{"compound": "Sc2S3", "space_group": "Fddd, orthorhombic", "system": "hole transport", "method": "HSE06 with spin–orbit coupling", "S at carrier concentration 1e+18 cm⁻³ and T = 900 K [μV K⁻¹]": 675, "S at carrier concentration 1e+19 cm⁻³ and T = 900 K [μV K⁻¹]": 477, "S at carrier concentration 1e+20 cm⁻³ and T = 900 K [μV K⁻¹]": 284, "S at carrier concentration 1e+21 cm⁻³ and T = 900 K [μV K⁻¹]": 116}
{"compound": "PdS2", "space_group": "C2/m", "system": "holes", "method": "r2SCAN with spin–orbit coupling", "remark": "The undoped crystal's own electrons and holes change the coefficient by 10 μV/K or more up to 10¹⁹ per cm³ at 300 K, up to 10²⁰ at 600 K and up to 10²⁰ at 900 K, and the second set's often at heavier doping and lower temperature too. Those values, of which some even have their sign reversed, hang on the gap, and on giving electrons and holes the same relaxation time. r2SCAN usually makes a gap too narrow. HSE06 gives these bands a gap of 0.84 eV", "S at carrier concentration 1e+18 cm⁻³ and T = 900 K [μV K⁻¹]": -67, "S at carrier concentration 1e+19 cm⁻³ and T = 900 K [μV K⁻¹]": -55, "S at carrier concentration 1e+20 cm⁻³ and T = 900 K [μV K⁻¹]": 56, "S at carrier concentration 1e+21 cm⁻³ and T = 900 K [μV K⁻¹]": 100}
{"compound": "Ca5Mo2N7", "space_group": "P-1", "system": "electrons", "method": "r2SCAN with spin–orbit coupling", "S at carrier concentration 1e+18 cm⁻³ and T = 900 K [μV K⁻¹]": -740, "S at carrier concentration 1e+19 cm⁻³ and T = 900 K [μV K⁻¹]": -548, "S at carrier concentration 1e+20 cm⁻³ and T = 900 K [μV K⁻¹]": -350, "S at carrier concentration 1e+21 cm⁻³ and T = 900 K [μV K⁻¹]": -158}
{"compound": "Tl2TeBr6", "space_group": "P4/mnc", "system": "electrons", "method": "r2SCAN with spin–orbit coupling", "S at carrier concentration 1e+18 cm⁻³ and T = 900 K [μV K⁻¹]": -674, "S at carrier concentration 1e+19 cm⁻³ and T = 900 K [μV K⁻¹]": -476, "S at carrier concentration 1e+20 cm⁻³ and T = 900 K [μV K⁻¹]": -282, "S at carrier concentration 1e+21 cm⁻³ and T = 900 K [μV K⁻¹]": -103}
{"compound": "Rb4SnO4", "space_group": "P-1, triclinic", "system": "hole transport", "method": "r2SCAN with spin–orbit coupling", "remark": "The holes are so heavy that they may hop rather than move in bands, which the calculation assumes", "S at carrier concentration 1e+18 cm⁻³ and T = 900 K [μV K⁻¹]": 834, "S at carrier concentration 1e+19 cm⁻³ and T = 900 K [μV K⁻¹]": 636, "S at carrier concentration 1e+20 cm⁻³ and T = 900 K [μV K⁻¹]": 438, "S at carrier concentration 1e+21 cm⁻³ and T = 900 K [μV K⁻¹]": 241}
{"compound": "stannite-type Cu2CdGeTe4", "system": "CB electrons", "method": "r2SCAN with spin–orbit coupling", "remark": "The undoped crystal's own electrons and holes change the coefficient by 10 μV/K or more up to 10¹⁹ per cm³ at 300 K, up to 10¹⁹ at 600 K and up to 10²⁰ at 900 K, and the second set's often at heavier doping and lower temperature too. Those values hang on the gap, and on giving electrons and holes the same relaxation time. r2SCAN usually makes a gap too narrow. HSE06 gives these bands a gap of 0.48 eV", "S at carrier concentration 1e+18 cm⁻³ and T = 900 K [μV K⁻¹]": -29, "S at carrier concentration 1e+19 cm⁻³ and T = 900 K [μV K⁻¹]": -45, "S at carrier concentration 1e+20 cm⁻³ and T = 900 K [μV K⁻¹]": -116, "S at carrier concentration 1e+21 cm⁻³ and T = 900 K [μV K⁻¹]": -57}
{"compound": "C6H6CdN4O4", "space_group": "P-1, triclinic", "system": "hole transport", "method": "r2SCAN with spin–orbit coupling", "remark": "The holes are so heavy that they may hop rather than move in bands, which the calculation assumes", "S at carrier concentration 1e+18 cm⁻³ and T = 900 K [μV K⁻¹]": 763, "S at carrier concentration 1e+19 cm⁻³ and T = 900 K [μV K⁻¹]": 564, "S at carrier concentration 1e+20 cm⁻³ and T = 900 K [μV K⁻¹]": 366, "S at carrier concentration 1e+21 cm⁻³ and T = 900 K [μV K⁻¹]": 167}
{"compound": "PtHg4", "space_group": "Im-3m, cubic", "system": "CB electrons", "method": "r2SCAN with spin–orbit coupling", "remark": "The undoped crystal's own electrons and holes change the coefficient by 10 μV/K or more up to 10²¹ per cm³ at 300 K, up to 10²¹ at 600 K and up to 10²¹ at 900 K, and the second set's often at heavier doping and lower temperature too. Those values, of which some even have their sign reversed, hang on the overlap, and on giving electrons and holes the same relaxation time. HSE06 gives these bands no gap", "S at carrier concentration 1e+18 cm⁻³ and T = 900 K [μV K⁻¹]": 39, "S at carrier concentration 1e+19 cm⁻³ and T = 900 K [μV K⁻¹]": 39, "S at carrier concentration 1e+20 cm⁻³ and T = 900 K [μV K⁻¹]": 39, "S at carrier concentration 1e+21 cm⁻³ and T = 900 K [μV K⁻¹]": 16}